We ran r2SCAN on a (022̄1) slab of rhombohedral Mn₃NiZr₂ in R3̄m and found that its surface energy is 1.9 J/m².